First-principles data

formula; method; interface energy [J/m²]
Sb on InGaAs2(110); DFT (r2SCAN); 0.59
hafnium diboride/cadmium telluride (110) metal-semiconductor junction; DFT (r2SCAN); 1.86
erbium arsenide/indium arsenide (001) metal-semiconductor junction; DFT (r2SCAN); 1.12
scandium monoselenide/4H-SiC(000-1) metal-semiconductor junction; DFT (r2SCAN); 1.22
vanadium/zinc sulfide (001) metal-semiconductor junction; DFT (r2SCAN); -0.04
erbium monosilicide/germanium(001) metal-semiconductor junction; DFT (r2SCAN); -0.14